Computed values

RbNaPH (P3m1) was studied in HSE, where its unit cell volume (4 atoms) equals 100.6 Å³. Within PET-MAD-S 1.6 (machine-learned potential), Ge₂N₂O (No. 36) is found to have a unit cell volume of 275.0 Å³, a number of atoms in the cell of 20 and a volume per atom of 13.75 Å³. Within r²SCAN+rVV10, Be3SbN3 (P-3) is found to have a unit cell volume of 160.2 Å³ and a number of formula units Z of 2. Within r²SCAN, gallium monoxide (GaO) (No. 92) is found to have a volume of the unit cell of 258.5 Å³ and a number of atoms in the cell of 16. Within GGA-PBEsol, Sb2Te3 (I41md) is found to have a cell volume V of 670.3 Å³ and a number of formula units Z of 4. Ta₃NbV₂C₆ (No. 99) was studied in optB88-vdW, where its volume of the unit cell equals 127.8 Å³ and its number of formula units Z equals 1. Within HSE03, Au₈InSn₂ (No. 12) is found to have a cell volume of 421.6 Å³ and a number of atoms in the cell of 22. Within r²SCAN+rVV10, Ta3BS (Cmcm) is found to have a cell volume V of 292.0 Å³, a number of formula units Z of 4 and a volume per atom of 14.60 Å³. Lu₃Au₃Sb₄ (No. 220) was studied in r²SCAN, where its cell volume (Z = 4) equals 939.2 Å³. Within r²SCAN+rVV10, copper(I) phosphate (Cu₃PO₄) (No. 164) is found to have a conventional cell volume (16 atoms) of 177.0 Å³. Within HSEsol, Cu2TlGaSe4 (I-42m) is found to have a unit cell volume (16 atoms) of 366.4 Å³. Within r²SCAN+rVV10, C₁₅H₁₄Br₂N₂O₃ (No. 2) is found to have a conventional cell volume of 761.0 Å³, a number of formula units Z of 2 and a volume per atom of 10.57 Å³. AlW2Mo3 (Pm) was studied in PET-MAD-S 1.6 (machine-learned potential), where its unit cell volume equals 94.06 Å³, its number of atoms in the cell equals 6 and its volume per atom equals 15.68 Å³. zirconium molybdate (ZrMo₂O₈) (No. 164) was studied in r²SCAN+rVV10, where its unit cell volume equals 167.9 Å³, its number of formula units Z equals 1 and its volume per atom equals 15.26 Å³. Na₂AuSn (No. 216) was studied in PET-MAD-S 1.6 (machine-learned potential), where its volume of the unit cell equals 337.6 Å³ and its number of atoms in the cell equals 16. sodium tantalate (NaTaO₃) (No. 65) was studied in AM05, where its unit cell volume equals 256.6 Å³ and its number of atoms in the cell equals 20. Sr₂Li₂HfSe₅ (No. 12) was studied in GGA-PBEsol, where its unit-cell volume equals 472.2 Å³ and its number of atoms in the cell equals 20. Within rVV10, Sn2TiTe6 (P-3m1) is found to have a volume of the conventional unit cell (Z = 1) of 283.5 Å³ and a volume per atom of 31.50 Å³. Ti₄GaSn (No. 187) was studied in PET-MAD-S 1.6 (machine-learned potential), where its unit-cell volume equals 102.9 Å³ and its number of atoms in the cell equals 6. Within r²SCAN, HgN₂ (No. 12) is found to have a volume of the conventional unit cell of 157.5 Å³ and a number of atoms in the cell of 6. Zr₄SnPN₂ (No. 187) was studied in AM05, where its cell volume equals 126.7 Å³ and its number of formula units Z equals 1. Within r²SCAN, RbCaBi (No. 129) is found to have a unit-cell volume (Z = 2) of 258.1 Å³. Within r²SCAN+SOC, BaSrPtCl (P21/m) is found to have a unit cell volume (Z = 2) of 246.4 Å³ and a volume per atom of 30.81 Å³. WRu2B5 (P-6m2) was studied in r²SCAN, where its unit cell volume (8 atoms) equals 75.60 Å³.